## SnOS (space group P21/c)
r2SCAN+rVV10 results
net magnetic moment: 0.00 μB/formula unit

## Fe4CoMn3B4 (space group Amm2)
r²SCAN results
remark: another spin order may be lower
magnetic moment per formula unit: 18.96 μB

## Y2NiGaSi5 (space group Amm2)
r²SCAN results
total magnetic moment: 0.00 μB per formula unit

## Ba2PrSbO6 (space group Fm-3m)
r²SCAN results
remark: another spin order may be lower
magnetic moment: 2.0 μB/formula unit

## GdFe2 (space group F-43m)
LDA results
remark: doubtful; another spin order may be lower
magnetic moment per formula unit: 9.83 μB

## melilite-type Ca2ZnSi2O7
r²SCAN results
net magnetic moment: 0.00 μB per formula unit

## dipotassium oxalate (K2C2O4) (space group Pbam)
r2SCAN+rVV10 results
total spin moment per formula unit: 0.00 μB

## PuV4O12 (space group Pbcn)
r²SCAN results
remark: the magnetic order is undecided
magnetic moment: 4.00 μB/formula unit

## Sr2MnAuTe2F3 (space group R-3m)
r2SCAN+rVV10 results
magnetic moment per formula unit: 0.00 μB

## Mg2Ti4O9 (space group P-3c1)
r2SCAN+U results
magnetic moment: 2.00 μB/formula unit

## TlFe2Br6Cl2 (space group P-3)
r2SCAN+U+rVV10 results
net magnetic moment per formula unit: 9.00 μB

## KNpGeBr6 (space group P-31c)
r2SCAN+rVV10 results
net magnetic moment per formula unit: 4.00 μB

## K2CO3 (space group P63/mmc)
r²SCAN results
magnetic moment: 0.00 μB per formula unit

## ThIr2Ge2 (space group I4/mmm)
r²SCAN results
total magnetic moment: 0.00 μB per formula unit

## CrWHfN3 (space group P3m1)
PW91 results
remark: not the ground state
net moment: 0.00 μB per formula unit

## Mg7NiO8 (space group P4/mmm)
r2SCAN+U results
magnetic moment per formula unit: 0.00 μB

## Sr2Ti3O8 (space group Cmm2)
HSEsol results
total magnetic moment: 0.00 μB per formula unit

## Cs2Ce2Te5 (space group Cmce)
r2SCAN+rVV10 results
total spin moment: 0.00 μB per formula unit

## MgCo3Ge2 (space group P6/mmm)
r²SCAN results
magnetic moment per formula unit: 0.00 μB

## GdScCu4 (space group P21/m)
PBEsol results
remark: another spin order may be lower
net magnetic moment: 7.22 μB per formula unit

## Na2CaCdAs2 (space group Pmc21)
r²SCAN results
net magnetic moment: 0.00 μB/formula unit

## TmCuAl (space group P-62m)
r²SCAN results
remark: 4f moments left out
magnetic moment per formula unit: 0.00 μB

## La2VAlO6 (space group P4/mmm)
RPBE results
remark: another spin order may be lower
net moment: 1.90 μB per formula unit

## CaScAlSiO6 (space group P21/c)
r²SCAN results
net moment per formula unit: 0.00 μB

## double perovskite Ba2NiOsO6
PBEsol results
remark: doubtful
total spin moment: 3.77 μB/formula unit

## Zr2CoAu3 (space group P4mm)
r²SCAN results
remark: another spin order may be lower
magnetic moment per formula unit: 0.72 μB

## ScTaN2 (space group P63/mmc)
r2SCAN+rVV10 results
net moment: 0.00 μB per formula unit

## SrCaP2 (space group P-62m)
r²SCAN results
total spin moment: 0.00 μB per formula unit

## Cs2RbO (space group P-3m1)
r2SCAN+rVV10 results
total spin moment: 0.00 μB per formula unit

## Ca2CuFeO3S (space group P4/nmm)
r²SCAN results
remark: other calculations of this phase find no net moment
net moment: 4.7 μB per formula unit

## MoFeIrGe (space group F-43m)
LDA results
remark: not the ground state
net moment: 1.87 μB/formula unit

## Sc2Ni2Zn (space group P4/mbm)
r²SCAN results
net magnetic moment: 0.00 μB per formula unit